Simulation summary

| Formula | Symmetry | System | Functional | Result |
|---|---|---|---|---|
| Ba6In5N | R-3c, rhombohedral | (10-11) surface, In termination above In, Ba, BaIn (out of Ba2In) and Ba and, on the other side, Ba (out of Ba2In) termination above Ba and N | r2SCAN | mean surface excess energy per unit area 0.58 J/m²; half the trace of the mean surface stress tensor (tensile positive) 0.3 N/m |
| ScCu2Si2 | I4/mmm, tetragonal | (001) surface, Si termination above Sc and, on the other side, 2 Cu termination above Si | r2SCAN | mean surface excess energy per unit area 1.99 J/m²; half the trace of the mean surface stress tensor (tensile positive) 1.6 N/m |
| Sr2MnReO6 | P21/c | (001) surface, ending in Sr2O2 over 2 O and, on the other side, ending in 2 O over MnRe | r2SCAN | mean surface excess energy per unit area 1.10 J/m²; half the trace of the mean surface stress tensor (tensile positive) 0.8 N/m |
| V4MoFe | P4/mmm | (100) surface, ending in V2Mo over V2Fe and, on the other side, ending in V2Fe over V2Mo | r2SCAN | mean surface excess energy per unit area 2.92 J/m²; half the trace of the mean surface stress tensor (tensile positive) 1.4 N/m |
| Ba3CaSn2 | Ibam, orthorhombic | (110) surface, Sn termination above Ba | r2SCAN | mean surface excess energy per unit area 0.54 J/m²; half the trace of the mean surface stress tensor (tensile positive) 0.1 N/m |
| ZrPtGa | P-62c, hexagonal | (0001) surface, Pt termination above 3 Ga and, on the other side, Zr3Pt termination above Pt | r2SCAN | mean surface excess energy per unit area 1.99 J/m²; half the trace of the mean surface stress tensor (tensile positive) 1.2 N/m |
| Cu2GaAlS4 | I-4, tetragonal | (102) surface, Cu2GaAlS4 termination above Cu2GaAlS4 | r2SCAN | mean surface excess energy per unit area 0.66 J/m²; filled surface-state level above E_v 0.29 eV; bulk CBM minus lowest unoccupied surface-state energy 0.25 eV; half the trace of the mean surface stress tensor (tensile positive) 0.3 N/m |
| β1-Cu3Al | - | (100) surface, 2 Cu termination above CuAl and, on the other side, CuAl termination above 2 Cu | r2SCAN | mean surface excess energy per unit area 1.85 J/m²; half the trace of the mean surface stress tensor (tensile positive) 2.3 N/m |
| Ba2PdO2F2 | I4/mmm, tetragonal | (103) surface, F termination above Ba and, on the other side, O termination above F | r2SCAN | mean surface excess energy per unit area 0.72 J/m²; half the trace of the mean surface stress tensor (tensile positive) 0.8 N/m |
| InTaSe2 | P-6m2, hexagonal | (10-10) surface, InSe2 termination above Ta and, on the other side, Ta termination above InSe2 | r2SCAN | mean surface excess energy per unit area 0.71 J/m²; half the trace of the mean surface stress tensor (tensile positive) 1.0 N/m |
| ZrP2S8 | P-4n2, tetragonal | (101) surface, half a plane of S termination above S and, on the other side, half a plane of S termination above P | r2SCAN+rVV10 | mean surface excess energy per unit area 0.26 J/m²; half the trace of the mean surface stress tensor (tensile positive) 0.2 N/m |
| Ta3W | Immm | (001) surface, ending in Ta over Ta and, on the other side, ending in TaW over Ta | r2SCAN | mean surface excess energy per unit area 2.89 J/m²; half the trace of the mean surface stress tensor (tensile positive) 3.2 N/m |
| Zr3SiC | Cmcm, orthorhombic | (001) surface, ZrSi termination above Zr and, on the other side, Zr termination above C | r2SCAN | mean surface excess energy per unit area 2.18 J/m²; half the trace of the mean surface stress tensor (tensile positive) 2.1 N/m |
| BiInTe2 | R3m, rhombohedral | (01-12) surface, half a plane of In termination above Te | r2SCAN+rVV10 | mean surface excess energy per unit area 0.42 J/m²; half the trace of the mean surface stress tensor (tensile positive) 0.1 N/m |
| Zr5Ge3 | P63/mcm, hexagonal | (10-11) surface, 2 Zr termination above Ge and, on the other side, Ge termination above Zr | r2SCAN | mean surface excess energy per unit area 1.99 J/m²; half the trace of the mean surface stress tensor (tensile positive) 1.8 N/m |
| Ba3IrO7 | P4/mbm | (001) surface, ending in half a plane of O over BaIrO2 and, on the other side, ending in half a plane of O over Ba2O | r2SCAN | mean surface excess energy per unit area 0.81 J/m²; half the trace of the mean surface stress tensor (tensile positive) 0.4 N/m |
| A15 V3Si | - | (100) surface, V2Si termination above V and, on the other side, V termination above V2Si | r2SCAN | mean surface excess energy per unit area 2.51 J/m²; half the trace of the mean surface stress tensor (tensile positive) 2.6 N/m |
| padmaite (BiPdSe) | - | (111) surface, 3 Se termination above 3 Bi and, on the other side, Bi termination above Pd | r2SCAN | mean surface excess energy per unit area 0.81 J/m²; half the trace of the mean surface stress tensor (tensile positive) 1.1 N/m |
| LaRuGe3 | I4mm, tetragonal | (101) surface, half a plane of La termination above Ge | r2SCAN | mean surface excess energy per unit area 1.30 J/m²; half the trace of the mean surface stress tensor (tensile positive) 1.5 N/m |
| ZrAu3 | Pmmn, orthorhombic | (010) surface, 2 Au termination above ZrAu and, on the other side, ZrAu termination above 2 Au | r2SCAN | mean surface excess energy per unit area 1.50 J/m²; half the trace of the mean surface stress tensor (tensile positive) 0.7 N/m |
| TbFe2Si2 | I4/mmm | (101) surface, ending in Tb over Fe and, on the other side, ending in Fe over Si | r2SCAN | mean surface excess energy per unit area 1.97 J/m²; half the trace of the mean surface stress tensor (tensile positive) -0.2 N/m |
| antiperovskite Ba3SnO | Pm-3m | (100) surface, ending in BaSn over Ba2O and, on the other side, ending in Ba2O over BaSn | r2SCAN+rVV10 | mean surface excess energy per unit area 0.77 J/m²; half the trace of the mean surface stress tensor (tensile positive) 0.8 N/m |
| MgCdZn2O4 | I-42m, tetragonal | (110) surface, MgCdO2 termination above O and, on the other side, O termination above 2 Zn | r2SCAN | mean surface excess energy per unit area 1.16 J/m²; half the trace of the mean surface stress tensor (tensile positive) -0.6 N/m |
| SrAu3Ge | P4/nmm | (100) surface, ending in SrAuGe over 2 Au and, on the other side, ending in 2 Au over SrAuGe | r2SCAN | mean surface excess energy per unit area 0.72 J/m²; half the trace of the mean surface stress tensor (tensile positive) 0.9 N/m |